First-principles data

Compound, Space group, Functional, Result
orthorhombic GaAl2P2As, Imm2, DFT-PBEsol, volume of the unit cell 253.6 Å³; number of formula units Z 2
orthorhombic AlO(OH) (aluminum oxyhydroxide), Pmn2_1, rVV10, unit cell volume (8 atoms) 58.96 Å³
LiRhO2, Fd-3m, revPBE, unit cell volume 645.1 Å³; number of formula units Z 16
orthorhombic CaScGa2, Amm2, DFT (r2SCAN), cell volume V 182.5 Å³; number of formula units Z 2
orthorhombic RbLiCl2, Cmcm, BEEF-vdW, cell volume V 452.5 Å³; number of formula units Z 4; volume per atom 28.28 Å³
Y2Re4SiGeC2, Amm2, PET-OMat-S (machine-learned potential), unit cell volume 320.2 Å³; number of formula units Z 2
TiSnSe, P3m1, DFT-PBEsol, volume of the conventional unit cell 60.98 Å³; number of atoms in the cell 3
Zr4GaN3, Pm-3m, hybrid DFT (HSE06), unit-cell volume (8 atoms) 111.6 Å³
Co3Pt2Ni2, I4/mmm, DFT-PBE, unit cell volume (Z = 2) 173.7 Å³
monoclinic SnSiO3, P2/c, r2SCAN+rVV10, unit-cell volume 131.2 Å³; number of formula units Z 2
orthorhombic K2NiTe, Cmcm, r2SCAN+rVV10, conventional cell volume (16 atoms) 472.2 Å³
TlBa16Cu15O24, Cm, r2SCANh, conventional cell volume 2386 Å³; number of formula units Z 2; volume per atom 21.30 Å³
MgFePd6, Fmm2, DFT (r2SCAN), cell volume V (Z = 4) 475.0 Å³
NiAs-type PtSn, P63/mmc, revTPSS, unit cell volume 80.35 Å³; number of atoms in the cell 4
Cs2SnCl2At2, I4/mmm, hybrid DFT (HSE06), cell volume V (14 atoms) 631.2 Å³; volume per atom 45.09 Å³
cubic Pb4B6O13, I-43m, hybrid DFT (HSE06), unit cell volume 540.5 Å³; number of formula units Z 2; volume per atom 11.75 Å³